Calculations on orthorhombic Rb2AgAuCl5F (Fmm2) with PBEsol yield a conventional cell volume (40 atoms) of 1033 Å³.
With r²SCAN+rVV10, we obtain for hexagonal NaMn2CrO6 (P6_3/m) a unit cell volume of 238.2 Å³ and a number of formula units Z of 2.
Calculations on tetragonal Ba3Lu2O6 (I4/mmm) with HSE06 yield a volume of the conventional unit cell (Z = 2) of 396.7 Å³.
With SevenNet-0 (machine-learned potential), we obtain for tetragonal V3Ta2MoC6 (P4mm) a unit-cell volume of 121.0 Å³, a number of atoms in the cell of 12 and a volume per atom of 10.08 Å³.